dithallium tritelluride (Tl2Te3) (C2/c), temperature: 600 by PET-OMAD, anharmonic (SCPH), on a structure that the potential relaxed and DFT didn't → vibrational free energy F<sub>vib</sub> at T = 600 K (SCPH, ML potential) -316.0 meV per atom, S<sub>vib</sub> (600 K, SCPH, MLIP) 376.5 J/(mol K), temperature above which the structure is dynamically stable by SCPH with a machine-learning interatomic potential 0.0 K